First-principles data

1. EuPtGe3 in I4mm, (100) surface, 6.7 Å film: DFT-HSE06 (remark: doubtful: it includes the strain energy of another functional's geometry) E_surf 0.83 J m⁻²